First-principles data

crystal & symmetry & method & result \\
\hline
NbNaO2 & P6_3/mmc, #194 & DFT-r2SCAN & ΔE_hull 0.0 meV per atom; cohesive energy Ec 5.76 eV atom⁻¹; density 5.64 g/cm3 \\
NbSe2Br2 & C2/m, #12 & r2SCAN+rVV10 & ΔE_hull 0.0 meV per atom; cohesive energy Ec 3.93 eV atom⁻¹; density 5.30 g/cm3 \\
rubidium zirconate & Cmcm, #63 & DFT-r2SCAN & ΔE_hull 0.0 meV per atom; cohesive energy Ec 5.28 eV atom⁻¹; density 4.39 g/cm3 \\
Zr2SrBaO6 & P4/mmm, #123 & DFT-r2SCAN & ΔE_hull 25 meV per atom; cohesive energy Ec 6.79 eV atom⁻¹; density 5.74 g/cm3 \\
Cs2MnSnTe4 & Fddd & r2SCAN+rVV10 & ΔE_hull 4 meV per atom; cohesive energy Ec 3.14 eV atom⁻¹; density 4.81 g/cm3; ΔEf with SOC -0.821 eV atom⁻¹ \\
AuRb6I3Cl2 & C2/m, #12 & r2SCAN+rVV10 & ΔE_hull 34 meV per atom; cohesive energy Ec 2.94 eV atom⁻¹; density 3.80 g/cm3; ΔEf with SOC -1.607 eV atom⁻¹ \\
ReCs2I5Br & I4mm, #107 & r2SCAN+rVV10 & ΔE_hull 6 meV per atom; cohesive energy Ec 2.99 eV atom⁻¹; density 5.37 g/cm3; ΔEf with SOC -0.936 eV atom⁻¹ \\
Rb2Pu(BO3)2 & R-3m & r2SCAN+U & ΔE_hull 26 meV per atom; density 5.36 g/cm3 \\
CrK2O3 & C2/c, #15 & r2SCAN+U & ΔE_hull 14 meV per atom; density 3.22 g/cm3 \\
ThK2I6 & P-31m, #162 & r2SCAN+rVV10 & ΔE_hull 38 meV per atom; cohesive energy Ec 3.40 eV atom⁻¹; density 4.13 g/cm3; ΔEf with SOC -1.507 eV atom⁻¹ \\
CsK2Na3Cl6 & C2/m & r2SCAN+rVV10 & ΔE_hull 51 meV per atom; cohesive energy Ec 3.33 eV atom⁻¹; density 2.49 g/cm3 \\
MoLaBa2O6 & C2/m, #12 & r2SCAN+U & ΔE_hull 18 meV per atom; density 6.30 g/cm3 \\